LMBJ gives RbMnSb in P4/nmm a total magnetic moment of 0.00 μB per formula unit.
r2SCAN+U gives MnIr2O5 in P63/mmc a net magnetic moment of 0.00 μB per formula unit.
r²SCAN gives Ca1 F1 H3 Y1 in R3m a total spin moment per formula unit of 0.46 μB.
GGA-PBEsol gives Eu1 Ge1 Mg2 Si1 in Cmcm (remark: another spin order may be lower) a net magnetic moment of 7.02 μB/formula unit.
r2SCAN+rVV10 gives Bi1 Cl3 O3 Sr3 in Pnma a net moment per formula unit of 0.00 μB.
r2SCAN+U gives BeCo2O4 in Fd-3m a magnetic moment of 0.00 μB/formula unit.
GGA-PBEsol predicts that Nb5 Te2 Tl2 in P4/mmm has a total magnetic moment per formula unit of 0.00 μB.
GGA-PBEsol predicts that Co3Ag3Sb2 in P4mm (remark: another spin order may be lower) has a total spin moment of 3.78 μB per formula unit.
HSE predicts that chromium arsenate (CrAsO<sub>4</sub>) in I4<sub>1</sub>md has a total magnetic moment of 0.00 μB/formula unit.
r²SCAN gives EuGe3 in P63/mmc a magnetic moment of 0.00 μB/formula unit.
r²SCAN gives Ge1 Mo1 Si1 in P4/mmm a total spin moment of 0.00 μB per formula unit.
r2SCAN+rVV10 predicts that CsAgCl4 in C2/c has a magnetic moment of 0.00 μB per formula unit.
rev-vdW-DF2 predicts that K1 Pt1 Sc1 Te4 in P3m1 has a magnetic moment of 0.00 μB/formula unit.
r²SCAN gives Ca1 Co4 Mn3 O12 in Im-3 (remark: another spin order may be lower) a total spin moment of 18.98 μB per formula unit.
r2SCAN+rVV10 gives Hg3 Mg1 Se4 in P-43m a total spin moment of 0.00 μB/formula unit.
r2SCAN+rVV10 gives Pt5 Te2 Ti1 in I4/mmm a net magnetic moment of 0.00 μB/formula unit.